Calculated properties

We ran PBEsol+DMFT on HfTiInGa intermetallic [No. 99] and found that its electronic specific heat coefficient Cel/T is 8.420 mJ/(mol K²).

When the manganese boride MnB4 [No. 58] (+1.5% uniaxial strain parallel to [100]) is calculated with PBEsol+DMFT, the electronic specific heat coefficient Cel/T is 8.310 mJ/(mol K²).

We ran PBEsol+DMFT on hcp Ni [P63/mmc] and found that its electronic specific heat coefficient Cel/T is 28.36 mJ/(mol K²). Measurements on Ni (phase not stated) find a Sommerfeld coefficient of 7.3 mJ/(mol K²) (1 to 19 K).

When the barium yttrium manganese phosphide BaYMn4P4 [No. 123] (pressure: 3 GPa) is calculated with PBEsol+DMFT, the electronic specific heat coefficient Cel/T is 86.55 mJ/(mol K²).

When the (010) surface of MgNi5P2 [Immm] (6.4 Å film) is calculated with PBEsol+DMFT, the electronic specific heat coefficient Cel/T is 24.152 mJ/(mol K²).

When C15 ZrFe2 [Fd-3m] (on the lattice of NpFe2) is calculated with PBEsol+DMFT, the electronic specific heat coefficient Cel/T is 23.376 mJ/(mol K²).

We ran PBEsol+DMFT on CoGaAl2 intermetallic [No. 63] ((010) biaxial strain, ε = -3%) and found that its electronic specific heat coefficient Cel/T is 3.468 mJ/(mol K²).

When Zr2IrCo intermetallic [No. 166] (at the lattice parameters of Ti2IrCo) is calculated with PBEsol+DMFT, the electronic specific heat coefficient Cel/T is 11.608 mJ/(mol K²).

We ran PBEsol+DMFT on Ru2Co2CuAl5 intermetallic [No. 123] and found that its electronic specific heat coefficient Cel/T is 7.19 mJ/(mol K²).

We ran PBEsol+DMFT on Ti2GaN MAX phase (+2.25% [0001] uniaxial strain, lateral dimensions fixed) and found that its electronic specific heat coefficient Cel/T is 4.904 mJ/(mol K²).

We ran PBEsol+DMFT on Zr2MoGe2 [P4/mbm] and found that its electronic specific heat coefficient Cel/T is 3.655 mJ/(mol K²).

We ran PBEsol+DMFT on VSn intermetallic [No. 139] and found that its electronic specific heat coefficient Cel/T is 5.258 mJ/(mol K²).

When a (110)-cut slab of PtCuAl intermetallic (ca. 8 Å thick, outermost copper exchanged for cobalt) is calculated with PBEsol+DMFT, the electronic specific heat coefficient Cel/T is 10.476 mJ/(mol K²).

We ran PBEsol+DMFT on Ni6Ag2Sn4BiSb [No. 1] and found that its electronic specific heat coefficient Cel/T is 19.04 mJ/(mol K²).

We ran PBEsol+DMFT on IrCoAl2 intermetallic [No. 225] and found that its electronic specific heat coefficient Cel/T is 6.296 mJ/(mol K²).

We ran PBEsol+DMFT on SrPd2SnAs [Fmm2] and found that its electronic specific heat coefficient Cel/T is 4.270 mJ/(mol K²).

When Ni3AgAl4 [R3m] is calculated with PBEsol+DMFT, the electronic specific heat coefficient Cel/T is 34.520 mJ/(mol K²).

We ran PBEsol+DMFT on Fe3Sn intermetallic [No. 194] (+1% uniaxial strain parallel to [1-100]) and found that its electronic specific heat coefficient Cel/T is 146.00 mJ/(mol K²).

We ran PBEsol+DMFT on Ir3Ni5 [Cmmm] and found that its electronic specific heat coefficient Cel/T is 29.928 mJ/(mol K²).

We ran PBEsol+DMFT on Fe2In3 intermetallic [No. 164] ((0001) biaxial strain, ε = -1%) and found that its electronic specific heat coefficient Cel/T is 112.85 mJ/(mol K²).

We ran PBEsol+DMFT on ReMoPAs3 [Cm] and found that its electronic specific heat coefficient Cel/T is 7.350 mJ/(mol K²).

When FeRu4In5 [P4/mmm] (on the lattice of FeCo4In5) is calculated with PBEsol+DMFT, the electronic specific heat coefficient Cel/T is 73.64 mJ/(mol K²).

When the lithium zirconium cobalt silicide LiZrCoSi [No. 215] is calculated with PBEsol+DMFT, the electronic specific heat coefficient Cel/T is 4.788 mJ/(mol K²).

When CrCo7 intermetallic [No. 187] is calculated with PBEsol+DMFT, the electronic specific heat coefficient Cel/T is 69.512 mJ/(mol K²).